With r²SCAN, we obtain for Hf1 Se2 (No. 164) an electronic permittivity by r2SCAN of 10.64. Measurements on it find an electronic permittivity of 8.05 (CdI2 type, in the basal plane, 298 K, infrared reflectance).

Calculations on o'-P2O5 (No. 62) with r²SCAN yield an electronic permittivity by r2SCAN of 2.58.

With r²SCAN, we obtain for Cs2Cd2Te2S (C2/m) an electronic permittivity by r2SCAN of 5.15.

With r²SCAN, we obtain for Ga1 O3 Sc1 (No. 185) an electronic permittivity by r2SCAN of 4.16.

With r²SCAN, we obtain for In2 P2 Ra1 (No. 194) an electronic permittivity by r2SCAN of 11.46.

Calculations on Ga2 In6 S7 Se1 (No. 160) with r²SCAN yield an electronic permittivity by r2SCAN of 6.29.

Calculations on Ag2 Mg1 S4 Sn1 (No. 111) with r²SCAN yield an electronic permittivity by r2SCAN of 5.96.

With r²SCAN, we obtain for Bi1 K2 S1 Te1 (No. 2) an electronic permittivity by r2SCAN of 5.02.